Simulation summary

With r2SCAN, we obtain for tetragonal Mo2CrRh9 (space group P4/mmm) an electrons per atom (filled shells, Mo 4d) of 5.0, a band centre from the Fermi level (filled shells, Mo 4d) of -3.41 eV, an electrons per atom (filled shells, Cr 3d) of 4.8, a band centre from the Fermi level (filled shells, Cr 3d) of -1.99 eV, an electrons per atom (filled shells, Rh 4d) of 8.2 and a band centre from the Fermi level (filled shells, Rh 4d) of -3.18 eV.
With r2SCAN+rVV10, we obtain for triclinic C2H6N2S (space group P-1) an electrons per atom (filled shells, S 3p) of 4.5 and a band centre from the valence band top (filled shells, S 3p) of -1.21 eV.
With r2SCAN+rVV10, we obtain for triclinic C18H17BrOTi (space group P-1) an electrons per atom (filled shells, Ti 3d) of 2.5, a band centre from the valence band top (filled shells, Ti 3d) of -1.25 eV, an electrons per atom (filled shells, H 1s) of 0.7, a band centre from the valence band top (filled shells, H 1s) of -6.03 eV, an electrons per atom (filled shells, C 2p) of 2.8 and a band centre from the valence band top (filled shells, C 2p) of -4.77 eV.
With r2SCAN+rVV10, we obtain for Rb3LaAc2Te6 (space group C2/m) an electrons per atom (filled shells, Rb 4p) of 6.0, a band centre from the valence band top (filled shells, Rb 4p) of -10.60 eV, an electrons per atom (filled shells, La 5d) of 1.7, an electrons per atom (filled shells, La 4f) of 0.2, a band centre from the valence band top (filled shells, La 4f) of -0.58 eV and an electrons per atom (filled shells, Ac 6d) of 1.8.